Calculated properties

crystal & space group & method & result \\
\hline
NbTiCN & P3m1, no. 156 & GGA-PBE & cell volume V (4 atoms) 43.95 Å³ \\
Ga4P3Sb & I-42m & r²SCAN & unit cell volume 354.3 Å³; number of atoms in the cell 16 \\